Computed values

[DFT-r2SCAN] Ba₂Cu₂Cd₂S₅ (space group C2/m): B_0 = 50 GPa
[r²SCAN+rVV10] CaLa₂O₂ (space group I4/mmm) (remark: metallic, and in good metals electrons carry most of the heat): K/G = 1.49, v_l = 3.86 km/s, S-wave velocity V_S = 2.30 km/s, mean acoustic wave velocity = 2.55 km/s, characteristic Debye temperature Θ = 244 K, minimum phonon thermal conductivity = 0.49 W m⁻¹ K⁻¹
[DFT-HSE06] Ca₂NiIn (space group P4/mmm): volume per atom = 24.3 Å3/atom
[DFT-r2SCAN] Y₆C₂TeS₃ (space group C2/m): absorption cross section per particle volume (C_abs/V) for a small sphere immersed in water, 400 to 700 nm = 11 μm²/μm³, absorption cross section per particle volume (C_abs/V) for a small sphere immersed in water, 700 to 1350 nm = 13 μm²/μm³
[DFT-r2SCAN] Zr5TiRh6 (space group C2/m): Fermi-level density of states = 0.42 per eV per atom
[DFT-HSE06] cubic yttrium oxide, oxygen self-interstitial (Oᵢ): metastable (1-/0) defect level above the top of the valence band = 2.45 eV, metastable (1-/0) defect level below the bottom of the conduction band = 3.21 eV, metastable (2-/1-) defect level above the top of the valence band = 1.65 eV, metastable (2-/1-) defect level below the bottom of the conduction band = 4.01 eV
[SOGGA] NbV5 (space group P-3m1): density of states N(E) averaged over approximately E_F ± 0.2 eV = 1.623 states/eV per atom
[r²SCAN+U] Ac2NiNpO8 (space group P-1): Np 6d orbital occupancy per atom = 1.6, normalized first moment of the occupied Np 6d projected density of states about the VBM = -3.92 eV, Np 5f orbital occupancy per atom = 3.5, normalized first moment of the occupied Np 5f projected density of states about the VBM = -2.45 eV, O 2p orbital occupancy per atom = 4.6, normalized first moment of the occupied O 2p projected density of states about the VBM = -2.36 eV
[r²SCAN+rVV10] Tl₂ThSe₃ (space group C2/m): mean Bader charge on thallium atoms = 0.55 e, mean Bader charge on thorium atoms = 2.22 e, mean Bader charge on selenium atoms = -1.10 e
[DFT-HSE06] KPd(SO₄)₂ (space group C2/m): calculated band gap = 2.11 eV
[r²SCAN+rVV10] lead selenide (100) [Fm-3m]/Ag₂GeS₃(010) [Cmc2₁] interface: work of separation per unit area = 0.60 J/m^2, shortest interatomic distance across the interface = 2.41 Å, interfacial dipole = -0.83 eV
[r²SCAN+rVV10] Mo₂Mn₃Si (space group P6₃/mmc), (10-12) surface plane: surface energy per unit area = 2.90 J/m^2
[Meep, on r²SCAN with the gap of HSE06] NiTi₂O₅ (space group Cmcm): wire-grid extinction ratio (ER) at λ = 193 nm = 36.2 dB, wire grid polarizer transmission (193 nm) = 22 %
[DFT-HSE06] CsVSb (space group P4/nmm): net magnetization = 0.00 μB/atom
[r²SCAN + SOC] Sr₅OS₄ (space group I4), conduction-band electrons: Seebeck coefficient at 900 K and a carrier concentration of 1e+18 cm⁻³ = -652 μV/K, Seebeck coefficient at 900 K and a carrier concentration of 1e+19 cm⁻³ = -454 μV/K, Seebeck coefficient at 900 K and a carrier concentration of 1e+20 cm⁻³ = -259 μV/K, Seebeck coefficient at 900 K and a carrier concentration of 1e+21 cm⁻³ = -90 μV/K
[DFT-r2SCAN] Hf2ZnGe (space group P21/m): Fermi-level density of states = 0.48 per eV per atom